DFT results

## hexagonal Pd2Ga (P63/mmc)
r2SCAN results
energy above the hull (EAH): 54 meV/atom
cohesive energy: 4.27 eV/atom
N(E_F): 0.23 per eV per atom
unenhanced Sommerfeld coefficient γ: 1.62 mJ/(mol K²)
crystallographic density D_x: 10.67 g/cc

## monoclinic Gd2ZnO4 (C2/m)
r2SCAN results
constant-volume heat capacity at 50 K: 32.2 J/(mol K)
constant-volume heat capacity at 100 K: 71.4 J/(mol K)
constant-volume heat capacity at 200 K: 121.1 J/(mol K)
constant-volume heat capacity at 298 K: 144.2 J/(mol K)
constant-volume heat capacity at 600 K: 165.2 J/(mol K)
constant-volume heat capacity at 1000 K: 171.5 J/(mol K)